Q: What does DFT-r2SCAN give for the (111) surface of Co2B in Fddd (ending in Co over 2 Co)?
A: The m_loc of the uppermost Co sites is 1.66 μ_B.

Q: What does HSE03 give for Ti2GaAl3 in R-3m?
A: The volume is 15.6 A^3/atom.

Task: estimate the r2SCAN+U result for Sr3Ca5Mn3Fe5O24 in P1.
Answer: single-crystal elastic constant C45 0.8 GPa, single-crystal elastic constant C46 -0.1 GPa and single-crystal elastic constant C56 0.5 GPa

Task: estimate the r2SCAN+rVV10 result for hexagonal Mg(0001) on top of cubic HoHg(111).
Answer: ideal work of separation 1.65 J m⁻², minimum atom–atom distance between film and substrate 2.69 Å and contact potential difference V_CPD -0.0799 eV

Q: What does HSE06 + spin-orbit coupling give for the GaSb/In0.8125Ga0.1875As0.875Sb0.125 heterojunction grown on GaSb(001)?
A: The conduction band offset of the second layer with respect to the first layer is -0.875 eV, the valence band offset of the first layer with respect to the second layer is 0.427 eV, the theoretical Eg(first layer) is 0.589 eV and the theoretical Eg(second layer) is 0.141 eV.

Task: estimate the r2SCAN+D3(BJ) result for C5H5Br2N in Pca21 (at 3 GPa).
Answer: maximum first-shell bond length around nitrogen 1.058 Å and volumetric change -13.41 %

Q: What does r2SCAN+U+rVV10 give for MnPaCl6 in P-31m?
A: The Mn–Cl nearest-neighbor distance is 2.56 Å and the Pa–Cl nearest-neighbor distance is 2.65 Å.

Q: What does DFT-r2SCAN give for Sc3Rh2PtGa3 in P-62m?
A: The volume is 17.0 A^3/atom.